{"compound": "Ni2Sn", "space_group": "P4/nmm", "method": "DFT (PBEsol)", "lowest optical phonon at the zone centre (negative if imaginary) [cm⁻¹]": 98.59, "resistivity from phonons at 300 K (in the basal plane) [μΩ cm]": 8.758, "resistivity from phonons at 300 K (along c) [μΩ cm]": 8.392, "electron-phonon coupling constant λ": 0.168, "electrons' mean free path at 300 K [nm]": 14.06}
{"compound": "Ba2LaAuO6", "space_group": "Fm-3m", "method": "PET-MAD-S 1.6+D3(BJ) (machine-learned potential)", "lowest optical phonon at the zone centre (negative if imaginary) [cm⁻¹]": -109.8}
{"compound": "La2CoAs4", "space_group": "Pm", "system": "double counting: fixed, kelvin: 600", "method": "PBEsol+DMFT at 600 K with a fixed double counting", "magnetic ions' share of the states at the poorer edge of the gap by DMFT, taken as 0 if there is no gap or a wide band sets it [%]": 0.00}
{"compound": "SbI2F6", "space_group": "P-1", "method": "r2SCAN+rVV10 shifted to the HSE06 gap", "calculated onset above band gap [eV]": 0.12, "onset of direct absorption at 10 per μm [eV]": 2.38, "direct absorption at 589 nm [per μm]": 0.23, "efficiency of an ideal solar cell 0.5 μm thick by direct absorption [%]": 16.2}
{"compound": "Pt3InB", "space_group": "R-3m", "method": "r2SCAN meta-GGA", "nearest neighbours (Pt–B) [Å]": 2.16, "nearest neighbours (Pt–In) [Å]": 2.84}
{"compound": "Zr7Pd3", "space_group": "P63mc", "method": "r2SCAN meta-GGA", "volume [Å³ per atom]": 21.3}
{"compound": "V3WRu2", "space_group": "Cmmm", "method": "r2SCAN meta-GGA", "states at the Fermi level [per eV per atom]": 0.84}
{"compound": "Al2Zr2O7", "space_group": "Fd-3m", "method": "MACE-MPA-0 (machine-learned potential)", "volume [Å³ per atom]": 11.4}
{"compound": "CuMg2GaS4", "space_group": "I-42m", "method": "r2SCAN meta-GGA", "remark": "signs depend on the cell's orientation", "electrons' part of the Pockels coefficient (r63) [pm/V]": -0.30, "electrons' part of the Pockels coefficient (r41) [pm/V]": -0.32}
{"compound": "Rb2HfI2Cl4", "space_group": "I4/mmm", "method": "r2SCAN+rVV10", "quadrupole coupling size (Hf) [MHz]": 1695, "highest NQR line (Hf) [MHz]": 363, "field gradient Vzz (I) [×10²¹ V/m²]": 20.9, "field gradient's asymmetry (I)": 0.00, "quadrupole coupling size (I) [MHz]": 348, "highest NQR line (I) [MHz]": 104}
{"compound": "InNbF8", "space_group": "P21212", "method": "r2SCAN+rVV10", "magnetic moment [μB per atom]": 0.00}
{"compound": "PtPdNi2", "space_group": "Cmmm", "method": "PBEsol+SOC", "density of states within about 0.4 eV of the Fermi level [states/eV per atom]": 1.564, "largest spin moment on one atom [μB]": 0.714, "largest orbital moment on one atom, in size [μB]": 0.114}
{"compound": "Ni2CuIn", "space_group": "P4/mmm", "method": "DFT (PBEsol)", "lowest optical phonon at the zone centre (negative if imaginary) [cm⁻¹]": 125.4}
{"compound": "Ba8Ta16PoO23(PO4)16", "space_group": "C2", "method": "r2SCAN meta-GGA", "volume [Å³ per atom]": 14.2}
{"compound": "Au3AgIn3Sb2", "space_group": "F222", "method": "r2SCAN meta-GGA", "lattice constant a [Å]": 6.638, "lattice constant b [Å]": 6.642, "lattice constant c [Å]": 19.63, "density [g/cm³]": 9.873, "mean distance to the nearest neighbour [Å]": 2.816}
{"compound": "Cs3RbK2I6", "space_group": "C2/m", "method": "r2SCAN+rVV10", "mean Bader basin volume (Cs) [Å³]": 41.9, "mean Bader basin volume (Rb) [Å³]": 30.5, "mean Bader basin volume (K) [Å³]": 23.9, "mean Bader basin volume (I) [Å³]": 64.0}
{"compound": "Gd2IrO6", "space_group": "P212121", "method": "r2SCAN meta-GGA", "bulk over shear modulus": 2.37, "longitudinal sound speed [km/s]": 5.12, "transverse sound speed [km/s]": 2.66, "mean sound speed [km/s]": 2.98, "Debye temperature [K]": 373, "minimum lattice thermal conductivity [W/(m K)]": 1.0}
{"compound": "CaBiO3", "space_group": "R3", "system": "electrons", "method": "r2SCAN+SOC", "remark": "The electrons are so heavy that they may hop rather than move in bands, which the calculation assumes", "highest power factor over relaxation time (300 K) [×10¹⁰ W/(m K² s)]": 13, "highest power factor over relaxation time (600 K) [×10¹⁰ W/(m K² s)]": 12, "highest power factor over relaxation time (900 K) [×10¹⁰ W/(m K² s)]": 9.9}
{"compound": "D022 TaAl3", "space_group": "I4/mmm", "method": "r2SCAN meta-GGA", "electron phonon coupling lambda": 0.13, "three lowest branches share of lambda [%]": 17, "superconducting temperature [K]": 0.00, "superconducting temperature anisotropic [K]": 0.00, "Sommerfeld coefficient with phonon enhancement [mJ/(K² mol of formula units)]": 2.4, "states of both spins at Fermi level [per eV per atom]": 0.23}
{"compound": "chalcopyrite CdSiAs2", "method": "GLLB-SC", "hole mass (harmonic mean over directions) [m_e]": 0.162}
{"compound": "PdSe2S4Cl2", "space_group": "P-1", "method": "r2SCAN+rVV10", "hole mass (at 29° from [1−11]) [m_e]": 2.3, "hole mass (at 21° from [110]) [m_e]": 3.3, "hole mass (at 16° from c) [m_e]": 9.7}
{"compound": "GdYO2Te", "space_group": "I4mm", "method": "r2SCAN shifted to the HSE06 gap", "calculated onset above band gap [eV]": 1.02, "onset of direct absorption at 10 per μm [eV]": 2.96, "direct absorption at 589 nm [per μm]": 0.00, "efficiency of an ideal solar cell 0.5 μm thick by direct absorption [%]": 8.3}
{"compound": "Bi4Te3Se3", "space_group": "R3m", "method": "r2SCAN+rVV10", "electron mass (in the ab plane) [m_e]": 0.16, "electron mass (along c) [m_e]": 0.57}
{"compound": "NpSn2F8", "space_group": "C2/m", "method": "r2SCAN+rVV10", "electron effective mass [electron masses]": 33.00}